Computed values

Compound & Space group & Case & Theory & Remark & Result \\
\hline
Pb4O2(SO4)(OH)2 & P-1 & - & r2SCAN+rVV10 & - & a-axis hole effective mass 0.79 m₀; b-axis hole effective mass 4.3 m₀ \\
monoclinic Cs₃VO(CO₃)(O₂)₂ & Cm, #8 & negative charge carriers (e⁻) & r2SCAN + SOC & The electrons are so heavy that they may hop rather than move in bands, which the calculation assumes & Seebeck coefficient S at T = 300 K and doping concentration 1e+18 cm⁻³ -696 uV/K; Seebeck coefficient S at T = 300 K and doping concentration 1e+19 cm⁻³ -498 uV/K; Seebeck coefficient S at T = 300 K and doping concentration 1e+20 cm⁻³ -301 uV/K; Seebeck coefficient S at T = 300 K and doping concentration 1e+21 cm⁻³ -113 uV/K \\
monoclinic Tl₃PaI₂Br₆ & C2/m, #12 & - & r2SCAN+rVV10 & - & E_hull 58 meV per atom; cohesive energy 3.28 eV/atom; theoretical density 5.49 g/cc; E_form (SOC) -1.104 eV/atom \\
anti-ThCr2Si2-type Gd₂BiO₂ & - & dilute-limit Al incorporation & r²SCAN & it replaces Gd & ΔH_soln (at solute saturation) 0.91 eV; volume change of the host lattice -7.5 Å³ per solute atom \\
orthorhombic NbTaW₂Si₂ & Fmm2, #42 & - & r2SCAN+SOC & - & formation energy from the elements -0.37 eV/atom \\
tetragonal AgCu₂PS₄ & I4̄2m, #121 & - & HSE06 & - & calculated minimum direct energy gap 2.632 eV \\
monoclinic USn₂Cl₈ & C2/m, #12 & - & r2SCAN+rVV10 & - & conduction-band effective mass along b 3.4 m₀; electron effective mass along the a axis 3.7 m₀ \\
trigonal Mg₃Mn₂HgS₆ & P3m1, #156 & - & LDA+U & not the ground state & maximum site-projected spin moment 4.547 μ_B \\